First-principles data

r²SCAN run on Hf2Nb5C5 (P-1) finished: ΔHf = -0.74 eV per atom
r²SCAN run on CaAl3 (R-3m) finished: wavelength of the dip in reflectivity = 470 nm, reflectivity at the bottom of the spectral dip = 65 %
MS-PBEl run on BaSr2CdTe4 (P2/m) finished: hole effective mass mh* harmonically averaged over directions = 0.381 mₑ
MACE-MPA-0 (machine-learned potential) run on CGeSi3 (C2/m) finished: volume = 16.5 Å³/atom